First-principles data

Crystal; Symmetry; Method; Remark; Heat capacity C_v at 50 K [J/(mol K)]; Heat capacity C_v at 100 K [J/(mol K)]; Heat capacity C_v at 200 K [J/(mol K)]; Heat capacity C_v at 298 K [J/(mol K)]; Heat capacity C_v at 600 K [J/(mol K)]; Heat capacity C_v at 1000 K [J/(mol K)]
lead(II) perrhenate (PbRe2O8); P31m; DFT-r2SCAN; -; 77; 123; 176; 205; 248; 263
Ag₂RuF₈; C2/m; DFT-r2SCAN; -; 77; 141; 206; 235; 263; 270
RaPH; R3m; r²SCAN+rVV10; -; 25.8; 40.8; 53.4; 59.1; 65.4; 69.6
Ga2Al2GeO8; C2/m; DFT-r2SCAN; -; 16; 68; 162; 221; 290; 311
ZnNiF₄; P-1; r²SCAN+U; -; 23.4; 63.0; 109.2; 127.8; 143.4; 147.6
Mn2Ge; P63/mmc; DFT-r2SCAN; -; 20.4; 47.7; 65.7; 70.5; 73.8; 74.4
Heusler SmAg₂In; -; DFT-r2SCAN; -; 58.0; 85.2; 96.0; 98.0; 99.2; 99.6
Hg₂SnSiP₄; I-4; DFT-r2SCAN; -; 60.8; 102.4; 156.0; 176.8; 193.6; 197.6
Cd₃BeS₄; I-42m; DFT-r2SCAN; -; 55.2; 102.4; 156.8; 176.8; 193.6; 197.6
SrSi₆; Cmcm; DFT-r2SCAN; -; 29.4; 74.9; 130.2; 151.2; 168.0; 172.2
Zr₃Ge; P4₂/n; DFT-r2SCAN; -; 29.2; 66.8; 89.6; 94.8; 98.4; 99.2
MnInAlSe₄; I-4; r²SCAN+rVV10; -; 61.6; 111.3; 150.5; 162.4; 171.5; 173.6
magnesium metaborate (MgB2O4); Pbcn; DFT-r2SCAN; -; 11.2; 35.0; 73.5; 99.4; 140.7; 159.6
NaGeO(AsO₄); C2/c; DFT-r2SCAN; -; 16.8; 56.8; 113.6; 144.8; 180.8; 192.0
AgNi₂VS₄; P-42m; DFT-r2SCAN; -; 51.2; 100.0; 156.8; 177.6; 193.6; 197.6
YCuS2; P2/m; DFT-r2SCAN; -; 25.6; 57.2; 84.0; 92.0; 97.6; 99.2
Fe₂Sn(PO₄)₃; R-3c; r²SCAN+U; Force constants that were fitted to randomly displaced supercells do give a clearly imaginary mode, which these waves may have missed; 54; 131; 238; 302; 391; 425
FeAlO(PO₄); P2₁/c; r²SCAN+U; -; 17.6; 50.4; 98.4; 129.6; 172.0; 188.8
Mg₂AlO₂(BO₃); Pbam; DFT-r2SCAN; -; 4.5; 30.6; 99.0; 141.3; 193.5; 212.4
BaGa₄O₇; Pmn2₁; DFT-r2SCAN; -; 54; 112; 184; 226; 276; 290
NaBa₃SbO₆; R-3c; DFT-r2SCAN; -; 55; 122; 199; 232; 262; 270
Ti₃Zn₃C; Fd-3m; DFT-r2SCAN; -; 26.6; 82.6; 133.7; 152.6; 168.0; 172.2
Mn7Pd9; I4/mmm; DFT-r2SCAN; -; 112; 266; 357; 379; 394; 397
Ca₄P₂Te; Fd-3m; r²SCAN+rVV10; -; 49.0; 105.7; 150.5; 163.1; 171.5; 173.6